Calculated properties

formula	space group	case	method	remark	result
BiNaCs	P$\bar{1}$	-	r2SCAN+rVV10 shifted to the HSE06 gap	-	static refractive index n(0) 2.91; high-frequency relative permittivity 8.45; n at 589 nm 2.96; long-wavelength Δn 0.224; birefringence Δn at 589 nm 0.888; direct absorption onset at α = 1 μm⁻¹ 0.79 eV
monoclinic HoP$_5$O$_{14}$	C2/c	-	HSE06 hybrid DFT	4f levels left out	computed band gap E$_g$ 7.49 eV
CsInI2	C2/c	-	PET-OMat-S (machine-learned potential)	-	frequency of the lowest Γ-point optical mode (negative values denote imaginary frequencies) 19.43 cm-1
NpMgK$_2$O$_6$	Fm$\bar{3}$m	-	r2SCAN meta-GGA	-	d$_{NN}$(Np–O) 1.99 Å; d$_{NN}$(Mg–O) 2.10 Å; d$_{NN}$(K–O) 2.89 Å
YbAu3	Pmmn	-	r2SCAN meta-GGA	-	mean atoms-in-molecules (AIM) charge on Yb 1.57 e; mean atoms-in-molecules (AIM) charge on Au -0.52 e
AlCuV	I4mm	at the lattice parameters of TaCuAl	r2SCAN meta-GGA	-	density of states within about 0.2 eV of the Fermi energy 0.618 states/eV per atom; Fermi-surface average of v$_F$ 3.103 10⁵ m/s; unscreened plasma energy averaged over polarisation directions 3.432 eV; free-carrier plasma energy in the ab plane 4.016 eV; ρ$_{0λ}$ averaged over transport directions 13.90 10⁻¹⁶ Ω m²; in-plane ρλ product 10.10 10⁻¹⁶ Ω m²
BiSrSb$_2$	P4/mmm	-	r2SCAN+rVV10	-	average Bader volume per Sr atom 19.0 Å³; average Bader volume per Bi atom 32.1 Å³; average Bader volume per Sb atom 33.9 Å³
V2B3	Cmcm	-	r2SCAN meta-GGA	-	SC transition temperature (mu star = 0.10) 0.40 K; SC transition temperature (mu star = 0.16) 0.00 K
O$_2$Bi$_2$F$_7$	C2/m	-	r2SCAN+rVV10	-	DOS at the Fermi level 0.47 per eV per atom
InPb$_5$Br$_{11}$	C2/m	-	r2SCAN+rVV10	-	electric field gradient (EFG) V$_{zz}$ at indium nuclei -0.96 ×10²¹ V/m²; EFG asymmetry parameter η at the In site 0.92; abs(C$_Q$) for In 17.9 MHz; highest In NQR frequency 2.76 MHz
Al$_3$FeMn$_2$	P4/mmm	+4.5% [001]/[110] shear strain	DFT (PBEsol)	-	density of states within about 0.2 eV of the Fermi energy 0.727 states/eV per atom; spin polarisation in the vicinity of the Fermi level -45.03 %; highest spin magnetic moment among all atomic sites 2.038 Bohr magnetons; elastic strain energy 10.90 meV/atom; τ$_{shear}$ 6.376 GPa
LaNi$_3$ deposited on Si(111)	-	-	r2SCAN with HSE06 band edges	this method failed its lab check	Φ$_{Bn}$ 0.38 eV; Φ$_{Bp}$ 0.73 eV
ZnCd$_2$Hg$_2$Te$_5$	I$\bar{4}$m2	-	r2SCAN+rVV10	-	computed band gap E$_g$ 0.44 eV
HfTi2N	Cmmm	(100) surface, 9.1 Å film	r2SCAN meta-GGA	-	computed band gap E$_g$ 0.00 eV
Ru$_4$MnV$_3$	Pmmm	-	r2SCAN meta-GGA	-	computed band gap E$_g$ 0.00 eV
CeHf3O8	P-1	interstitial O	r2SCAN with HSE06 band edges	-	number of unpaired electrons per defect of charge +2 0.00; number of unpaired electrons per defect of charge +1 1; number of unpaired electrons per defect of charge 0 0.00; number of unpaired electrons per defect of charge -2 0.00